BaBi2Pd2 in P21/m was studied in r2SCAN+rVV10 (remark: metallic, and in good metals electrons carry most of the heat), where its longitudinal wave speed cL equals 3.18 km/s, its shear sound velocity equals 1.44 km/s, its Debye sound velocity vD equals 1.62 km/s, its ΘD equals 163 K and its minimum lattice thermal conductivity κ_min equals 0.38 W/(m K).